First-principles data

With r²SCAN, we obtain for monoclinic Y4PNS2 (space group P2/m) a mean Bader basin volume (Y) of 14.8 Å³, a mean Bader basin volume (P) of 27.9 Å³, a mean Bader basin volume (N) of 18.8 Å³ and a mean Bader basin volume (S) of 27.1 Å³.
With r²SCAN, we obtain for triclinic CuNb2O6 (space group P-1) a rms displacement at 298 K (Cu, a) of 0.117 Å, a rms displacement at 298 K (Cu, b) of 0.071 Å, a rms displacement at 298 K (Cu, c) of 0.068 Å, a rms displacement at 298 K (Nb, a) of 0.059 Å, a rms displacement at 298 K (Nb, b) of 0.063 Å and a rms displacement at 298 K (Nb, c) of 0.067 Å.